Computed values

r2SCAN run on intermetallic Ca2Ag3Zn14 (space group R3m) finished: energy above competing phases = 6 meV/atom
r2SCAN+U run on manganese oxide Mn3O5 (space group P2/c) finished: energy above competing phases = 40 meV/atom
r2SCAN+rVV10 run on Na2Ba2TeF4 (space group Cmmm) finished: energy above competing phases = 47 meV/atom
r2SCAN0 run on ordered Rb0.2Li0.8F (space group I41/amd) finished: energy above competing phases = 49 meV/atom
r2SCAN+rVV10 run on intermetallic HfBe2 (space group P63/mmc) finished: energy above competing phases = 0 meV/atom, states at Fermi level = 0.22 per eV per atom
r2SCAN+rVV10 run on Al(SeO3)Br·6H2O (space group R3) finished: energy above competing phases = 23 meV/atom
rev-vdW-DF2 run on Lu2NCl2 (space group P-3m1) finished: energy above competing phases = -45 meV/atom, states at Fermi level = 0.23 per eV per atom
r2SCAN run on potassium barium magnesium silicide K3BaMgSi (space group P4/nmm) finished: energy above competing phases = 38 meV/atom, states at Fermi level = 0.51 per eV per atom